First-principles data

Q: What does Boltzmann equation in the hybrid HSE06 give for SnTi₂O₆ (P3̄1m, trigonal) (temperature: 300)?
A: The HSE06-BTE ⟨κl⟩ at 300 K is 7.52 W/mK, the LTC in the most thermally resistive direction at 300 K from the phonon Boltzmann equation at the HSE06 level is 7.16 W/mK, the κL,max/κL,min at 300 K (HSE06, BTE) is 1.08, the HSE06 mean relative line width of the phonon modes at 300 K from the Peierls-Boltzmann equation is 5.57 % and the ratio of coherences' conductivity κC to total lattice thermal conductivity at 300 K (Boltzmann equation, HSE06) is 8.58 %.

Q: What does Boltzmann equation in the hybrid HSE06 give for GaY₃O₆ (R3̄, rhombohedral) (temperature: 300)?
A: The HSE06-BTE ⟨κl⟩ at 300 K is 8.05 W/mK, the LTC in the most thermally resistive direction at 300 K from the phonon Boltzmann equation at the HSE06 level is 7.28 W/mK, the κL,max/κL,min at 300 K (HSE06, BTE) is 1.16, the HSE06 mean relative line width of the phonon modes at 300 K from the Peierls-Boltzmann equation is 2.27 % and the ratio of coherences' conductivity κC to total lattice thermal conductivity at 300 K (Boltzmann equation, HSE06) is 8.52 %.

Q: What does Boltzmann equation in the hybrid HSE06 give for YSbO4 (P-1) (temperature: 300)?
A: The HSE06-BTE ⟨κl⟩ at 300 K is 5.48 W/mK, the LTC in the most thermally resistive direction at 300 K from the phonon Boltzmann equation at the HSE06 level is 4.30 W/mK, the κL,max/κL,min at 300 K (HSE06, BTE) is 1.45, the HSE06 mean relative line width of the phonon modes at 300 K from the Peierls-Boltzmann equation is 1.52 % and the ratio of coherences' conductivity κC to total lattice thermal conductivity at 300 K (Boltzmann equation, HSE06) is 8.03 %.

Q: What does Boltzmann equation in the hybrid HSE06 give for Zn₃LiKO₄ (Cm, monoclinic) (temperature: 300)?
A: The HSE06-BTE ⟨κl⟩ at 300 K is 3.86 W/mK, the LTC in the most thermally resistive direction at 300 K from the phonon Boltzmann equation at the HSE06 level is 2.71 W/mK, the κL,max/κL,min at 300 K (HSE06, BTE) is 1.91, the HSE06 mean relative line width of the phonon modes at 300 K from the Peierls-Boltzmann equation is 3.10 % and the ratio of coherences' conductivity κC to total lattice thermal conductivity at 300 K (Boltzmann equation, HSE06) is 7.72 %.

Task: estimate the Boltzmann equation in the hybrid HSE06 result for BeMgS₂ (Pna2₁, orthorhombic) (temperature: 300).
Answer: HSE06-BTE ⟨κl⟩ at 300 K 19.16 W/mK, HSE06 lattice thermal conductivity along the least conductive direction at 300 K 18.1 W/mK, κL,max/κL,min at 300 K (HSE06, BTE) 1.16, HSE06 mean relative line width of the phonon modes at 300 K from the Peierls-Boltzmann equation 0.65 % and ratio of coherences' conductivity κC to total lattice thermal conductivity at 300 K (Boltzmann equation, HSE06) 1.10 %